{"formula": "Mg4Ag3Al", "sg": "P4/mmm", "xc": "DFT-r2SCAN", "optical reflectivity R at 450 nm [%]": 81, "optical reflectivity R at 550 nm [%]": 85, "optical reflectivity R at 633 nm [%]": 83, "optical reflectivity R at 650 nm [%]": 82}
{"formula": "TiMnPt2", "sg": "P4/mmm", "xc": "DFT-r2SCAN", "optical reflectivity R at 450 nm [%]": 60, "optical reflectivity R at 550 nm [%]": 63, "optical reflectivity R at 633 nm [%]": 62, "optical reflectivity R at 650 nm [%]": 62}
{"formula": "ZnRuNiHf", "sg": "No. 47", "xc": "DFT-r2SCAN", "optical reflectivity R at 450 nm [%]": 51, "optical reflectivity R at 550 nm [%]": 57, "optical reflectivity R at 633 nm [%]": 60, "optical reflectivity R at 650 nm [%]": 59}
{"formula": "Pd2ZrGa", "sg": "Fm-3m", "xc": "DFT-r2SCAN", "optical reflectivity R at 450 nm [%]": 37, "optical reflectivity R at 550 nm [%]": 39, "optical reflectivity R at 633 nm [%]": 37, "optical reflectivity R at 650 nm [%]": 37}
{"formula": "Mo8V", "sg": "No. 139", "xc": "DFT-r2SCAN", "optical reflectivity R at 450 nm [%]": 58, "optical reflectivity R at 550 nm [%]": 59, "optical reflectivity R at 633 nm [%]": 60, "optical reflectivity R at 650 nm [%]": 61}
{"formula": "Cu2RhBa", "sg": "No. 160", "xc": "DFT-r2SCAN", "optical reflectivity R at 450 nm [%]": 51, "optical reflectivity R at 550 nm [%]": 53, "optical reflectivity R at 633 nm [%]": 50, "optical reflectivity R at 650 nm [%]": 49}
{"formula": "Ni3Ti2Si", "sg": "No. 194", "xc": "DFT-r2SCAN", "optical reflectivity R at 450 nm [%]": 57, "optical reflectivity R at 550 nm [%]": 58, "optical reflectivity R at 633 nm [%]": 57, "optical reflectivity R at 650 nm [%]": 57}
{"formula": "GaZn2Au4", "sg": "No. 63", "xc": "DFT-r2SCAN", "optical reflectivity R at 450 nm [%]": 73, "optical reflectivity R at 550 nm [%]": 75, "optical reflectivity R at 633 nm [%]": 77, "optical reflectivity R at 650 nm [%]": 77}